DFT results

Crystal  Symmetry  Functional  Result
MnW4I14  Cm  r²SCAN+U+rVV10  volume of the unit cell (38 atoms) 1425 Å³
ZnKRbS  F-43m  MS-B86bl  cell volume (Z = 4) 529.0 Å³
Cs6AuH2Br3  C2/m  r²SCAN+rVV10  unit-cell volume 1005 Å³; number of atoms in the cell 24; volume per atom 41.89 Å³
Cd3As2  I41/acd  PET-OMat (a learned potential that was trained on PBE), at its own relaxed structure and not DFT's  cell volume (160 atoms) 4354 Å³
VMoS4  P-3m1  PBE+D3(BJ)  unit-cell volume 202.4 Å³; number of atoms in the cell 12
Ti3Cu2Ga  P4/mmm  DFT (PBEsol)  cell volume 85.26 Å³; number of atoms in the cell 6
ZrSe3  P2_1/m  r²SCAN+rVV10  volume of the conventional unit cell (8 atoms) 192.6 Å³
tetragonal CHN  -  r²SCAN+rVV10  unit-cell volume 73.49 Å³; number of atoms in the cell 6